{"formula": "K2Cu2SeS", "sg": "#12", "xc": "r2SCAN", "direction-averaged hole mass mh (harmonic mean) [mₑ]": 0.273, "highest phonon frequency at q = 0 for the cell used in the calculation [cm^-1]": 295.1, "alloy formation enthalpy from the P63/mmc parent compounds KCuSe and KCuS [meV per atom]": 2.303}
{"formula": "Na2SrSe2", "sg": "#164", "case": "-1% biaxial strain in the (11-20) plane", "xc": "PBEsol", "remark": "doubtful: two programs disagree under PBEsol", "direction-averaged hole mass mh (harmonic mean) [mₑ]": 0.708}